Calculated properties

Formula	Symmetry	Theory	Remark	Magnetic moment [μB per formula unit]
lithium chromium vanadium oxide (Li3Cr2VO6)	C2/m, monoclinic	r2SCAN+U	the magnetic order is undecided	4.00
Li2(B2H7)(BH4)	Pmn21, orthorhombic	r²SCAN	-	0.00
Y(BH4)Br2	C2/m, monoclinic	r2SCAN+rVV10	-	0.00
RbBe2CN3	C2/c, monoclinic	r2SCAN+rVV10	-	0.00